Computed values

DFT (r2SCAN) gives La6LuGaO [F-43m] a cell volume V (Z = 4) of 1096 Å³.
vdW-DF-C09 predicts that wurtzite InP [P63mc] has a cell volume V (4 atoms) of 104.2 Å³.
r2SCAN+U predicts that VB2O5 [C2] has a cell volume V (Z = 2) of 158.7 Å³ and a volume per atom of 9.920 Å³.
MACE-MPA-0 (machine-learned potential) predicts that B1 PbSe has a cell volume V (Z = 4) of 241.7 Å³.